DFT results

| formula | symmetry | functional | d(log moment)/d(log volume) | modulus of hydrostatic compression [GPa] |
|---|---|---|---|---|
| potassium europium copper sulfide KEu2CuS6 | Fddd, No. 70 | r2SCAN meta-GGA | 0.09 | 25.0 |
| Fe-Al compound FeAl12 | Im-3, No. 204 | r2SCAN meta-GGA | 4.60 | 88.9 |
| strontium aluminum zirconium oxide Sr3Al2ZrO9 | P-3m1, No. 164 | r2SCAN meta-GGA | 0.27 | 161 |
| Sc-Fe-Rh-Al compound ScFeRh4Al2 | P4/mmm, No. 123 | r2SCAN meta-GGA | 0.43 | 196 |